DFT (r2SCAN) run on ordered Mg1.5Zn1.5Pd (Cmcm, orthorhombic) finished: unscreened free-carrier plasma energy ħω_p = 6.35 eV, lowest principal unscreened plasma frequency = 5.54 eV, energy of the lowest-lying plasmon = 12.15 eV, Q_LSP (−ε′/ε″) at 633 nm = 1.7, solar absorptance α_s (opaque) = 23 %, light transmittance τ_v of a 10 nm layer = 37 %
DFT (r2SCAN) run on Zr4RhAg (P4/mmm) finished: unscreened free-carrier plasma energy ħω_p = 3.62 eV, lowest principal unscreened plasma frequency = 2.70 eV, energy of the lowest-lying plasmon = 12.70 eV, Q_LSP (−ε′/ε″) at 633 nm = 0.01, solar absorptance α_s (opaque) = 40 %, light transmittance τ_v of a 10 nm layer = 18 %
DFT (r2SCAN) run on W2Sc2C3 (C2/m, monoclinic) finished: unscreened free-carrier plasma energy ħω_p = 3.58 eV, lowest principal unscreened plasma frequency = 2.63 eV, energy of the lowest-lying plasmon = 21.07 eV, solar absorptance α_s (opaque) = 48 %, light transmittance τ_v of a 10 nm layer = 32 %, hyperbolic spectral bandwidth Δ(ħω) = 0.00 eV
DFT (r2SCAN) run on TbRe2 (P63/mmc) finished: unscreened free-carrier plasma energy ħω_p = 3.96 eV, lowest principal unscreened plasma frequency = 3.81 eV, Q_LSP (−ε′/ε″) at 633 nm = 0.25, solar absorptance α_s (opaque) = 36 %, light transmittance τ_v of a 10 nm layer = 17 %, ⟨ε_2^inter⟩ (800–2500 nm) = 58
DFT (r2SCAN) run on Zn3Rh2Ca3 (Cmcm, orthorhombic) finished: unscreened free-carrier plasma energy ħω_p = 3.26 eV, lowest principal unscreened plasma frequency = 2.49 eV, energy of the lowest-lying plasmon = 11.04 eV, Q_LSP (−ε′/ε″) at 633 nm = 0.45, solar absorptance α_s (opaque) = 39 %, light transmittance τ_v of a 10 nm layer = 32 %
DFT (r2SCAN) run on Al13Ba7 (P-3m1, trigonal) finished: unscreened free-carrier plasma energy ħω_p = 2.99 eV, lowest principal unscreened plasma frequency = 1.44 eV, energy of the lowest-lying plasmon = 10.82 eV, solar absorptance α_s (opaque) = 41 %, light transmittance τ_v of a 10 nm layer = 21 %, hyperbolic spectral bandwidth Δ(ħω) = 0.00 eV
DFT (r2SCAN) run on Bi2YSbO8 (Cmmm, orthorhombic) finished: unscreened free-carrier plasma energy ħω_p = 2.00 eV, lowest principal unscreened plasma frequency = 0.84 eV, energy of the lowest-lying plasmon = 1.55 eV, transparency window width above the plasmon energy = 0.56 eV, solar absorptance α_s (opaque) = 75 %, light transmittance τ_v of a 10 nm layer = 84 %
DFT (r2SCAN) run on Zn6TiMg (P4/mmm, tetragonal) finished: unscreened free-carrier plasma energy ħω_p = 5.52 eV, lowest principal unscreened plasma frequency = 5.33 eV, energy of the lowest-lying plasmon = 13.21 eV, solar absorptance α_s (opaque) = 36 %, light transmittance τ_v of a 10 nm layer = 16 %, hyperbolic spectral bandwidth Δ(ħω) = 0.00 eV
DFT (r2SCAN) run on Hf3CoBi (P21/m) finished: unscreened free-carrier plasma energy ħω_p = 2.56 eV, lowest principal unscreened plasma frequency = 1.87 eV, energy of the lowest-lying plasmon = 17.37 eV, solar absorptance α_s (opaque) = 47 %, light transmittance τ_v of a 10 nm layer = 25 %, hyperbolic spectral bandwidth Δ(ħω) = 0.00 eV
DFT (r2SCAN) run on InMgBaGe2 (I-4m2, tetragonal) finished: unscreened free-carrier plasma energy ħω_p = 4.05 eV, lowest principal unscreened plasma frequency = 2.82 eV, energy of the lowest-lying plasmon = 11.55 eV, solar absorptance α_s (opaque) = 49 %, light transmittance τ_v of a 10 nm layer = 21 %, hyperbolic spectral bandwidth Δ(ħω) = 0.00 eV
DFT (r2SCAN) run on CaCu8Zn4 (I4/mmm) finished: unscreened free-carrier plasma energy ħω_p = 6.27 eV, lowest principal unscreened plasma frequency = 5.80 eV, energy of the lowest-lying plasmon = 11.92 eV, Q_LSP (−ε′/ε″) at 633 nm = 1.5, solar absorptance α_s (opaque) = 22 %, light transmittance τ_v of a 10 nm layer = 32 %
DFT (r2SCAN) run on In4PtCa (Cmcm, orthorhombic) finished: unscreened free-carrier plasma energy ħω_p = 5.14 eV, lowest principal unscreened plasma frequency = 4.23 eV, energy of the lowest-lying plasmon = 11.55 eV, Q_LSP (−ε′/ε″) at 633 nm = 0.39, solar absorptance α_s (opaque) = 32 %, light transmittance τ_v of a 10 nm layer = 20 %
DFT (r2SCAN) run on defect pyrochlore TcPbO3 finished: unscreened free-carrier plasma energy ħω_p = 2.38 eV, energy of the lowest-lying plasmon = 10.80 eV, solar absorptance α_s (opaque) = 68 %, light transmittance τ_v of a 10 nm layer = 72 %, ⟨ε_2^inter⟩ (800–2500 nm) = 9.2
DFT (r2SCAN) run on CoIrAl2 (Fm-3m) finished: unscreened free-carrier plasma energy ħω_p = 4.49 eV, solar absorptance α_s (opaque) = 46 %, light transmittance τ_v of a 10 nm layer = 30 %, ⟨ε_2^inter⟩ (800–2500 nm) = 24
DFT (r2SCAN) run on AgAu4In (C2/m) finished: unscreened free-carrier plasma energy ħω_p = 8.03 eV, lowest principal unscreened plasma frequency = 7.66 eV, Q_LSP (−ε′/ε″) at 633 nm = 1.8, solar absorptance α_s (opaque) = 19 %, light transmittance τ_v of a 10 nm layer = 38 %, hyperbolic spectral bandwidth Δ(ħω) = 0.00 eV
DFT (r2SCAN) run on ZnNi8 (I4/mmm, tetragonal) finished: unscreened free-carrier plasma energy ħω_p = 5.81 eV, energy of the lowest-lying plasmon = 11.19 eV, Q_LSP (−ε′/ε″) at 633 nm = 0.57, solar absorptance α_s (opaque) = 28 %, light transmittance τ_v of a 10 nm layer = 22 %, hyperbolic spectral bandwidth Δ(ħω) = 0.00 eV
r2SCAN+rVV10 run on GaBa3O (Pm-3m, cubic) finished: unscreened free-carrier plasma energy ħω_p = 2.91 eV, energy of the lowest-lying plasmon = 6.24 eV, solar absorptance α_s (opaque) = 57 %, light transmittance τ_v of a 10 nm layer = 46 %, ⟨ε_2^inter⟩ (800–2500 nm) = 11
DFT (r2SCAN) run on Ga3CuIr4La2 (P-4m2, tetragonal) finished: unscreened free-carrier plasma energy ħω_p = 3.24 eV, lowest principal unscreened plasma frequency = 2.12 eV, energy of the lowest-lying plasmon = 14.07 eV, solar absorptance α_s (opaque) = 43 %, light transmittance τ_v of a 10 nm layer = 19 %, hyperbolic spectral bandwidth Δ(ħω) = 0.00 eV
DFT (r2SCAN) run on Cu2ScY (P4/mmm, tetragonal) finished: unscreened free-carrier plasma energy ħω_p = 5.11 eV, lowest principal unscreened plasma frequency = 4.99 eV, energy of the lowest-lying plasmon = 12.51 eV, Q_LSP (−ε′/ε″) at 633 nm = 0.37, solar absorptance α_s (opaque) = 40 %, light transmittance τ_v of a 10 nm layer = 49 %
DFT (r2SCAN) run on Hf4ScN5 (I4/m, tetragonal) finished: unscreened free-carrier plasma energy ħω_p = 7.84 eV, lowest principal unscreened plasma frequency = 7.58 eV, energy of the lowest-lying plasmon = 3.12 eV, transparency window width above the plasmon energy = 0.19 eV, Q_LSP (−ε′/ε″) at 633 nm = 9.2, solar absorptance α_s (opaque) = 12 %
DFT (r2SCAN) run on ZnPtPdTi (I-4m2, tetragonal) finished: unscreened free-carrier plasma energy ħω_p = 1.70 eV, lowest principal unscreened plasma frequency = 1.55 eV, energy of the lowest-lying plasmon = 12.88 eV, solar absorptance α_s (opaque) = 45 %, light transmittance τ_v of a 10 nm layer = 18 %, hyperbolic spectral bandwidth Δ(ħω) = 0.00 eV
DFT (r2SCAN) run on SnIn3Mg3 (P6_3/m, hexagonal) finished: unscreened free-carrier plasma energy ħω_p = 6.07 eV, lowest principal unscreened plasma frequency = 5.91 eV, energy of the lowest-lying plasmon = 11.60 eV, Q_LSP (−ε′/ε″) at 633 nm = 2.6, solar absorptance α_s (opaque) = 11 %, light transmittance τ_v of a 10 nm layer = 15 %
DFT (r2SCAN) run on YPd6P4 (P-6m2) finished: unscreened free-carrier plasma energy ħω_p = 3.02 eV, lowest principal unscreened plasma frequency = 2.58 eV, energy of the lowest-lying plasmon = 17.38 eV, Q_LSP (−ε′/ε″) at 633 nm = 0.12, solar absorptance α_s (opaque) = 45 %, light transmittance τ_v of a 10 nm layer = 37 %
DFT (r2SCAN) run on tr6-calcium disilicide finished: unscreened free-carrier plasma energy ħω_p = 2.62 eV, lowest principal unscreened plasma frequency = 2.21 eV, energy of the lowest-lying plasmon = 0.69 eV, interband transition threshold = 0.96 eV, transparency window width above the plasmon energy = 0.27 eV, solar absorptance α_s (opaque) = 61 %